DFT results

We ran r2SCAN + spin-orbit coupling on holes in Ba4ZrN4 [P-1] (remark: The undoped crystal's own electrons and holes change the coefficient by 10 μV/K or more up to 10¹⁸ per cm³ at 900 K, and the second set's often at heavier doping and lower temperature too. Those values hang on the gap, and on giving electrons and holes the same relaxation time. r2SCAN usually makes a gap too narrow) and found that its peak thermoelectric power factor per relaxation time at room temperature is 5.8 ×10¹⁰ W/(m K² s), its peak thermoelectric power factor per relaxation time at 600 K is 12 ×10¹⁰ W/(m K² s) and its peak thermoelectric power factor per relaxation time at 900 K is 13 ×10¹⁰ W/(m K² s).

When holes in the valence band of orthorhombic Sr4GaTaO8 [Cmmm, #65] is calculated with HSE06 + spin-orbit coupling, the peak thermoelectric power factor per relaxation time at room temperature is 13 ×10¹⁰ W/(m K² s), the peak thermoelectric power factor per relaxation time at 600 K is 26 ×10¹⁰ W/(m K² s) and the peak thermoelectric power factor per relaxation time at 900 K is 33 ×10¹⁰ W/(m K² s).

When holes in the valence band of hexagonal SmPdAs [P6_3mc, #186] is calculated with r2SCAN + spin-orbit coupling (remark: The undoped crystal's own electrons and holes change the coefficient by 10 μV/K or more up to 10²⁰ per cm³ at 300 K, up to 10²⁰ at 600 K and up to 10²¹ at 900 K, and the second set's often at heavier doping and lower temperature too. Those values, of which some even have their sign reversed, hang on the overlap, and on giving electrons and holes the same relaxation time. r2SCAN can close a real gap. In the DFT code and without spin-orbit coupling, HSE06 gives these bands no gap), the peak thermoelectric power factor per relaxation time at room temperature is 3.1 ×10¹⁰ W/(m K² s), the peak thermoelectric power factor per relaxation time at 600 K is 7.1 ×10¹⁰ W/(m K² s) and the peak thermoelectric power factor per relaxation time at 900 K is 9.3 ×10¹⁰ W/(m K² s).

We ran r2SCAN + spin-orbit coupling on holes in CdZnTe2 [P3m1] and found that its peak thermoelectric power factor per relaxation time at room temperature is 4.3 ×10¹⁰ W/(m K² s), its peak thermoelectric power factor per relaxation time at 600 K is 14 ×10¹⁰ W/(m K² s) and its peak thermoelectric power factor per relaxation time at 900 K is 24 ×10¹⁰ W/(m K² s).

We ran r2SCAN + spin-orbit coupling on holes in Ga2AlTe3 [C2/m] and found that its peak thermoelectric power factor per relaxation time at room temperature is 6.7 ×10¹⁰ W/(m K² s), its peak thermoelectric power factor per relaxation time at 600 K is 14 ×10¹⁰ W/(m K² s) and its peak thermoelectric power factor per relaxation time at 900 K is 22 ×10¹⁰ W/(m K² s).

When conduction electrons in tetragonal LiSr2ReO6 [I4/m, #87] is calculated with r2SCAN + spin-orbit coupling, the peak thermoelectric power factor per relaxation time at room temperature is 13 ×10¹⁰ W/(m K² s), the peak thermoelectric power factor per relaxation time at 600 K is 33 ×10¹⁰ W/(m K² s) and the peak thermoelectric power factor per relaxation time at 900 K is 41 ×10¹⁰ W/(m K² s).

When electrons in Sr2InF7 [P21/c] is calculated with HSE06 + spin-orbit coupling, the peak thermoelectric power factor per relaxation time at room temperature is 3.0 ×10¹⁰ W/(m K² s), the peak thermoelectric power factor per relaxation time at 600 K is 8.9 ×10¹⁰ W/(m K² s) and the peak thermoelectric power factor per relaxation time at 900 K is 16 ×10¹⁰ W/(m K² s).

We ran HSE06 + spin-orbit coupling on conduction electrons in chalcopyrite BeSnAs2 and found that its peak thermoelectric power factor per relaxation time at room temperature is 16 ×10¹⁰ W/(m K² s), its peak thermoelectric power factor per relaxation time at 600 K is 59 ×10¹⁰ W/(m K² s) and its peak thermoelectric power factor per relaxation time at 900 K is 110 ×10¹⁰ W/(m K² s).

We ran r2SCAN + spin-orbit coupling on electrons in Na2S2O8 [P-1] (remark: The electrons are so heavy that they may hop rather than move in bands, which the calculation assumes) and found that its peak thermoelectric power factor per relaxation time at room temperature is 5.5 ×10¹⁰ W/(m K² s), its peak thermoelectric power factor per relaxation time at 600 K is 3.7 ×10¹⁰ W/(m K² s) and its peak thermoelectric power factor per relaxation time at 900 K is 2.6 ×10¹⁰ W/(m K² s).

When conduction electrons in orthorhombic Ba2MgAsP [Cmc2_1, #36] is calculated with r2SCAN + spin-orbit coupling, the maximum PF/τ at room temperature with a Seebeck coefficient of at least 100 μV/K in magnitude is 3.5 ×10¹⁰ W/(m K² s) and the maximum PF/τ at 600 K with a Seebeck coefficient of at least 100 μV/K in magnitude is 12 ×10¹⁰ W/(m K² s).

When conduction electrons in orthorhombic ordered Ba0.25Sr0.75O [Cmmm, #65] is calculated with r2SCAN + spin-orbit coupling, the peak thermoelectric power factor per relaxation time at room temperature is 9.1 ×10¹⁰ W/(m K² s), the peak thermoelectric power factor per relaxation time at 600 K is 28 ×10¹⁰ W/(m K² s) and the peak thermoelectric power factor per relaxation time at 900 K is 53 ×10¹⁰ W/(m K² s).

We ran r2SCAN + spin-orbit coupling on holes in the valence band of monoclinic Ga7BN8 [Cm, #8] and found that its maximum PF/τ at room temperature with a Seebeck coefficient of at least 100 μV/K in magnitude is 13 ×10¹⁰ W/(m K² s).

When conduction electrons in rhombohedral GaGeS [R-3m, #166] is calculated with r2SCAN + spin-orbit coupling (remark: The undoped crystal's own electrons and holes change the coefficient by 10 μV/K or more up to 10¹⁸ per cm³ at 600 K and up to 10¹⁹ at 900 K, and the second set's often at heavier doping and lower temperature too. Those values hang on the gap, and on giving electrons and holes the same relaxation time. r2SCAN usually makes a gap too narrow. HSE06 gives these bands a gap of 0.67 eV), the maximum PF/τ at room temperature with a Seebeck coefficient of at least 100 μV/K in magnitude is 1.6 ×10¹⁰ W/(m K² s) and the maximum PF/τ at 600 K with a Seebeck coefficient of at least 100 μV/K in magnitude is 4.6 ×10¹⁰ W/(m K² s).

When holes in the valence band of monoclinic Ag2CdGeTe2Se2 [C2, #5] is calculated with HSE06 + spin-orbit coupling, the maximum PF/τ at room temperature with a Seebeck coefficient of at least 100 μV/K in magnitude is 5.7 ×10¹⁰ W/(m K² s) and the maximum PF/τ at 600 K with a Seebeck coefficient of at least 100 μV/K in magnitude is 28 ×10¹⁰ W/(m K² s).

When holes in Ba2YScS5 [Cmc21] is calculated with r2SCAN + spin-orbit coupling, the peak thermoelectric power factor per relaxation time at room temperature is 3.7 ×10¹⁰ W/(m K² s), the peak thermoelectric power factor per relaxation time at 600 K is 7.8 ×10¹⁰ W/(m K² s) and the peak thermoelectric power factor per relaxation time at 900 K is 11 ×10¹⁰ W/(m K² s).

We ran HSE06 + spin-orbit coupling on electrons in Zn4Se3S [P-43m] and found that its peak thermoelectric power factor per relaxation time at room temperature is 1.6 ×10¹⁰ W/(m K² s), its peak thermoelectric power factor per relaxation time at 600 K is 4.3 ×10¹⁰ W/(m K² s) and its peak thermoelectric power factor per relaxation time at 900 K is 7.7 ×10¹⁰ W/(m K² s).

We ran HSE06 + spin-orbit coupling on electrons in SnH5C2PO3 [Cc] and found that its peak thermoelectric power factor per relaxation time at room temperature is 6.3 ×10¹⁰ W/(m K² s), its peak thermoelectric power factor per relaxation time at 600 K is 12 ×10¹⁰ W/(m K² s) and its peak thermoelectric power factor per relaxation time at 900 K is 16 ×10¹⁰ W/(m K² s).

When electrons in InSbSe2 [R-3m] is calculated with r2SCAN + spin-orbit coupling (remark: The undoped crystal's own electrons and holes change the coefficient by 10 μV/K or more up to 10²⁰ per cm³ at 300 K, up to 10²⁰ at 600 K and up to 10²⁰ at 900 K, and the second set's often at heavier doping and lower temperature too. Those values, of which some even have their sign reversed, hang on the overlap, and on giving electrons and holes the same relaxation time. r2SCAN can close a real gap. HSE06 gives these bands no gap), the peak thermoelectric power factor per relaxation time at room temperature is 21 ×10¹⁰ W/(m K² s), the peak thermoelectric power factor per relaxation time at 600 K is 59 ×10¹⁰ W/(m K² s) and the peak thermoelectric power factor per relaxation time at 900 K is 100 ×10¹⁰ W/(m K² s).

When holes in the valence band of monoclinic Cd2Si2AsP3 [C2, #5] is calculated with r2SCAN + spin-orbit coupling, the peak thermoelectric power factor per relaxation time at room temperature is 24 ×10¹⁰ W/(m K² s), the peak thermoelectric power factor per relaxation time at 600 K is 52 ×10¹⁰ W/(m K² s) and the peak thermoelectric power factor per relaxation time at 900 K is 67 ×10¹⁰ W/(m K² s).

When conduction electrons in trigonal SrZn2Sb2 [P-3m1, #164] is calculated with HSE06 + spin-orbit coupling, the peak thermoelectric power factor per relaxation time at room temperature is 7.4 ×10¹⁰ W/(m K² s), the peak thermoelectric power factor per relaxation time at 600 K is 26 ×10¹⁰ W/(m K² s) and the peak thermoelectric power factor per relaxation time at 900 K is 51 ×10¹⁰ W/(m K² s).

We ran r2SCAN + spin-orbit coupling on conduction electrons in monoclinic CaSn5Se6 [C2/m, #12] (remark: The undoped crystal's own electrons and holes change the coefficient by 10 μV/K or more up to 10¹⁹ per cm³ at 600 K and up to 10¹⁹ at 900 K, and the second set's often at heavier doping and lower temperature too. Those values hang on the gap, and on giving electrons and holes the same relaxation time. r2SCAN usually makes a gap too narrow. HSE06 gives these bands a gap of 0.35 eV) and found that its maximum PF/τ at room temperature with a Seebeck coefficient of at least 100 μV/K in magnitude is 7.3 ×10¹⁰ W/(m K² s).

When conduction electrons in orthorhombic BaYAgSe2S [Cmcm, #63] is calculated with r2SCAN + spin-orbit coupling, the peak thermoelectric power factor per relaxation time at room temperature is 3.7 ×10¹⁰ W/(m K² s), the peak thermoelectric power factor per relaxation time at 600 K is 11 ×10¹⁰ W/(m K² s) and the peak thermoelectric power factor per relaxation time at 900 K is 20 ×10¹⁰ W/(m K² s).

We ran HSE06 + spin-orbit coupling on conduction electrons in monoclinic LaScGe2O7 [C2, #5] and found that its peak thermoelectric power factor per relaxation time at room temperature is 2.8 ×10¹⁰ W/(m K² s), its peak thermoelectric power factor per relaxation time at 600 K is 7.7 ×10¹⁰ W/(m K² s) and its peak thermoelectric power factor per relaxation time at 900 K is 14 ×10¹⁰ W/(m K² s).

We ran HSE06 + spin-orbit coupling on conduction electrons in hexagonal SrAgAs [P6_3/mmc, #194] and found that its peak thermoelectric power factor per relaxation time at room temperature is 6.9 ×10¹⁰ W/(m K² s), its peak thermoelectric power factor per relaxation time at 600 K is 27 ×10¹⁰ W/(m K² s) and its peak thermoelectric power factor per relaxation time at 900 K is 62 ×10¹⁰ W/(m K² s).